DFT results

| formula | space group | method | result |
|---|---|---|---|
| BaTi$_4$O$_3$N$_3$ | I4/mmm, #139 | r²SCAN | unit cell volume 513.5 Å³; number of formula units Z 4 |
| C$_{12}$H$_{10}$CuN$_2$O$_6$ | Cc, #9 | r2SCAN+rVV10 | unit cell volume (124 atoms) 1141 Å³ |
| anatase HfO$_2$ | I4$_1$/amd, #141 | vdW-DF | unit cell volume 174.6 Å³; number of atoms in the cell 12; volume per atom 14.55 Å³ |
| TaNbMo3 | R3m | PET-OMat-S (machine-learned potential) | unit cell volume (hexagonal axes) 250.2 Å³; number of formula units Z 3; volume per atom 16.68 Å³ |
| ordered Nb$_{0.2}$Ta$_{0.8}$ | I4/mmm, #139 | PBEsol | unit cell volume 176.2 Å³; number of atoms in the cell 10 |
| Ca4Ta2O9 | P-3c1 | r²SCAN | unit cell volume (Z = 2) 403.5 Å³ |
| Mn6AgZnN2 | P4/mmm | LDA | unit cell volume 104.6 Å³; number of formula units Z 1; volume per atom 10.46 Å³ |
| K2Pb2Si2O7 | P-3 | PBE | unit cell volume (Z = 1) 223.6 Å³ |